Computed values

With r²SCAN+D4, we obtain for tetragonal Nb3Te2 (space group I4/mmm) a total spin moment per formula unit of 0.00 μB. With HSEsol, we obtain for monoclinic GaGe2LiSe6 (space group Cc) a total spin moment per formula unit of 0.00 μB. Calculations on rhombohedral BiCoO3 (space group R3m) with optB88-vdW (remark: another spin order may be lower) yield a total spin moment per formula unit of 1.44 μB. Calculations on Cu3Sb (space group Fm-3m) with r2SCAN yield a total spin moment per formula unit of 0.00 μB.